formula; space group; method; remark; magnetic moment [μB per formula unit]
AgAlCr4Te8; F-43m; DFT (PBEsol); -; 0.00
Y3SbTe2Cl2; Cmmm; r²SCAN+rVV10; -; 0.00
Ba2MgB6O12; R-3; r2SCAN meta-GGA; -; 0.00
CaPrCo4P4; P4/mmm; r2SCAN meta-GGA; 4f moments left out; 3.19
Cs3Pu3SbS8; R-3m; r²SCAN+rVV10; -; 14.00
K3Ta4O12; Im-3m; r2SCAN meta-GGA; the magnetic order is undecided; 1.00
NaLiOsBr6; P-31c; r²SCAN+rVV10; -; 0.00
LiCrF4; I4_1/amd; DFT (PBE); another spin order may be lower; 3.0